Computed values

Formula	Symmetry	System	Method	Remark	Result
Ba1 Hf1 O6 Sn1 Sr1	F-43m	-	r²SCAN	-	magnitude of CQ(O) 2.80 MHz; highest O NQR frequency 0.824 MHz
Fe2Pt2MnNi2	C2/m	-	GGA-PBEsol	-	atomic volume 12.4 Å^3/atom
Ge1 S2 Se6 Sn3	P3m1	+2.4% axial strain in the [1-100] direction	SevenNet-0+D3(BJ) (machine-learned potential)	-	lowest ω_opt(Γ) (< 0 if imaginary) 11.37 1/cm
Co6 O25 Sr12 Zn2	C2/m	-	HSE	-	calculated bandgap 1.42 eV
Ag1 K1 O2	Pmmm	biaxially strained by -2% in the (001) plane	SCAN	-	electron effective mass 0.75 mₑ
tetragonal BaTiO3	P4mm	Ni on Ba's site	HSE	By its imaginary polar vibration the perfect crystal would distort at 0 K, and these numbers are for the undistorted form	ε(0/+1) − Ev 1.30 eV; Ec − ε(0/+1) 2.06 eV; ε(−1/0) − Ev 2.95 eV; Ec − ε(−1/0) 0.40 eV; ε(−2/−1) − Ev 3.35 eV; Ec − ε(−2/−1) 0.00 eV
Hf5 Ti1	P-62m	-	r²SCAN	-	resistivity–mean free path product along the worst axis 19.4 ×10⁻¹⁶ Ω m²
K3B2As3	Cmcm	-	HSE	-	ΔEf -0.25 eV per atom
As2 Fe1 Ru1 Sr1	I-4m2	-	r²SCAN	-	electron occupation of the 3d subshell per iron atom 6.7; normalized first moment of the occupied Fe 3d projected density of states about EF -2.95 eV; electron occupation of the 4d subshell per ruthenium atom 7.5; normalized first moment of the occupied Ru 4d projected density of states about EF -2.69 eV; electron occupation of the 4s subshell per arsenic atom 1.7; normalized first moment of the occupied As 4s projected density of states about EF -11.86 eV
Fr2 H6 Mn1 Na1	P-3m1	-	r2SCAN shifted to the HSE06 gap	-	calculated E_onset − Eg 0.10 eV; absorption threshold for vertical transitions at α = 10 μm⁻¹ 5.56 eV; direct contribution to the absorption coefficient at 589 nm 0.00 per μm; ideal solar conversion efficiency of a 0.5 micron thick PV cell without phonon-assisted absorption 8.5 %
Ag2HgGeSe2S2	Fmm2	-	r2SCAN+rVV10	-	bulk modulus K 58 GPa
Sc4FeAl3	Im-3m	-	r²SCAN	-	average formation energy E_f for a vacancy set 1.40 eV
Ag1 As1 O5 Zr1	C2/c	-	r²SCAN	-	electron effective mass 0.49 mₑ
K1 Na1 Nd1 O5 Ta1	P4/nmm	positive charge carriers (holes)	HSE	-	300 K Seebeck coefficient when doped to 1e+18 carriers per cubic centimeter 596 uV/K; 300 K Seebeck coefficient when doped to 1e+19 carriers per cubic centimeter 398 uV/K; 300 K Seebeck coefficient when doped to 1e+20 carriers per cubic centimeter 200 uV/K; 300 K Seebeck coefficient when doped to 1e+21 carriers per cubic centimeter 42 uV/K
Ag3 La2 Sn4 Zn1	P-4m2	-	r²SCAN	-	electric field gradient (EFG) Vzz at lanthanum nuclei 5.51 ×10²¹ V/m²; (Vxx − Vyy)/Vzz at the La site 0.23; magnitude of CQ(La) 27.5 MHz; highest La NQR frequency 5.85 MHz; electric field gradient (EFG) Vzz at zinc nuclei -2.60 ×10²¹ V/m²; (Vxx − Vyy)/Vzz at the Zn site 0.00
La3 O7 Tc1	Cmcm	-	r²SCAN	-	atomic volume 14.6 Å^3/atom
C12H8O4N2	P-1	-	r2SCAN+rVV10	-	average Bader charge of C 0.46 e; average Bader charge of H 0.25 e; average Bader charge of O -1.24 e; average Bader charge of N -1.28 e
Al1 Nb1 Ta2	P4/mmm	-	r²SCAN	-	atomic volume 17.4 Å^3/atom
Al (111) contact to MnTe (10-12)	-	-	r2SCAN+rVV10 with HSE06 band edges	this method failed a lab check: a barrier's change between two metals on one substrate	n-type Schottky barrier 0.651 eV; p-type Schottky barrier 0.414 eV
LaMnGe2	Cmcm	-	r²SCAN	-	density of states at the Fermi energy 0.37 per eV per atom
tantalum triselenide	P2_1/m	-	r2SCAN+rVV10	-	density of states at the Fermi energy 0.15 per eV per atom
Hf3TaBe4Ge4	P-3m1	(01-12) surface	r²SCAN	-	surface energy γ 1.64 J m⁻²
S4 Sn3	C2/m	-	r2SCAN+rVV10	-	single-layer electron affinity 4.36 eV; layer thickness z_max − z_min from atomic coordinates 3.27 Å; center-to-center distance between adjacent layers in the bulk 5.97 Å; shortest interlayer contact 3.13 Å
Ir1 Mg2 O4	Imma	compare: mixture	BEEF-vdW	-	energy of formation ΔEf at the BEEF-vdW level -1.847 eV per atom; σ(ΔEf) over the BEEF-vdW ensemble 0.323 eV per atom; ensemble spread of the energy of decomposition into competing phases 21 meV/atom; fraction of ensemble samples in which its formation from the competing phases is energetically favourable 1 %
Al4 Ni3 Pt1	P4/mmm	-	r²SCAN	-	density of states at the Fermi energy 0.39 per eV per atom
C18H7F5	C2/c	-	r2SCAN+rVV10	-	electron effective mass 12.00 mₑ
Rh2 Ru1 Zr3 (10-10) surface	P-3m1	thickness t = 4.0 Å	HSE	-	calculated bandgap 0.00 eV
Ga3 Ni1 Ru2 Sc3	P-62m	-	r²SCAN	-	R at λ = 450 nm 54 %; R at λ = 550 nm 53 %; R at λ = 633 nm 51 %; R at λ = 650 nm 52 %
Ti3Pt2In3	P-62m	-	r²SCAN	-	magnitude of CQ(In) 170 MHz; highest In NQR frequency 28.3 MHz
B2 Ni1 O6 Pt1	R-3	-	r2SCAN+U	-	K/μ 1.97; longitudinal wave velocity 6.85 km s⁻¹; transverse elastic wave velocity vt 3.77 km s⁻¹; mean sound velocity vm 4.20 km s⁻¹; θ_Debye 600 K; κL,min 1.8 W m⁻¹ K⁻¹
As2 Au1 K5	R-3m	-	GGA-PBEsol	-	bulk modulus K 20 GPa
Cs1 O8 S2 Tl1	P-3	-	r²SCAN	-	hull distance 0.0 meV/atom; E_coh per atom 4.13 eV per atom; ρ 4.46 g/cc; formation energy with SOC -1.507 eV per atom